Computed values

[WC] rhombohedral FeNi (No. 166): net moment per formula unit = 3.07 μB
[r²SCAN] monoclinic FO6P2Y (No. 12): net moment per formula unit = 0.00 μB
[r²SCAN+U] Fe4O(BO3)3 (P3): net moment per formula unit = 1.00 μB
[r²SCANh] monoclinic Cu2NiO5Si (No. 12): net moment per formula unit = 0.00 μB
[r²SCAN+rVV10] tetragonal CoMnPt2 (No. 119): net moment per formula unit = 2.27 μB
[SCAN+rVV10] rhombohedral HfS6VZr (No. 146) (remark: another spin order may be lower): net moment per formula unit = 1.00 μB
[HSE] hexagonal NpP (No. 194) (remark: doubtful: it relaxed to a cell whose proportions differ from the given one's by over 8%; another spin order may be lower): net moment per formula unit = 4.0 μB
[r²SCAN] rhombohedral Ca2Cu15Zn2 (No. 166): net moment per formula unit = 0.00 μB
[r²SCAN+rVV10] orthorhombic HfO6Sn2 (No. 60): net moment per formula unit = 0.00 μB
[r²SCAN] FeCuSb2O6 (R3) (remark: another spin order may be lower): net moment per formula unit = 5.0 μB
[r²SCAN+rVV10] orthorhombic CuFHO (No. 19): net moment per formula unit = 0.00 μB
[r²SCAN+rVV10] tetragonal AgGa3Pm (No. 119) (remark: 4f moments left out): net moment per formula unit = 0.00 μB
[r²SCAN] monoclinic B3Fe2 (No. 11) (remark: the magnetic order is undecided): net moment per formula unit = 0.00 μB
[r²SCAN+rVV10] orthorhombic Ba2BeNpSe5 (No. 36): net moment per formula unit = 0.00 μB
[r²SCAN+rVV10] B2 FeV: net moment per formula unit = 0.83 μB
[r²SCAN+rVV10] ZrAu2Zn (Fm-3m): net moment per formula unit = 0.00 μB
[r²SCAN] hexagonal NiPPbY2 (No. 194): net moment per formula unit = 0.00 μB
[r²SCAN+rVV10] rhombohedral MnS2 (No. 166): net moment per formula unit = 0.00 μB
[r²SCAN] TiTaZn4 (Pmmm): net moment per formula unit = 0.00 μB
[GGA-PBE] RbCaH3 (Pm-3m): net moment per formula unit = 0.00 μB
[r²SCAN] orthorhombic CuDyGe3 (No. 65) (remark: 4f moments left out): net moment per formula unit = 0.00 μB
[r²SCAN] orthorhombic GaNi4P (No. 26): net moment per formula unit = 0.00 μB
[r²SCAN] MgBe2Se3 (Cc): net moment per formula unit = 0.00 μB
[r²SCAN] triclinic Be8Na6O11 (No. 2): net moment per formula unit = 0.00 μB